DFT results

HfGe2Si3N8 (No. 9); DFT (PBEsol); volume of the conventional unit cell: 678.6 Å³; number of formula units Z: 4
BeZn2SeTe2 (No. 44); hybrid DFT (HSE06); volume of the conventional unit cell: 295.2 Å³; number of formula units Z: 2; volume per atom: 24.60 Å³
BaYO(BO3) (Amm2); hybrid DFT (HSE06); volume of the conventional unit cell (84 atoms): 1218 Å³
Ca3LaCr2Ti2O12 (No. 1); r²SCAN+U; volume of the conventional unit cell (Z = 1): 223.8 Å³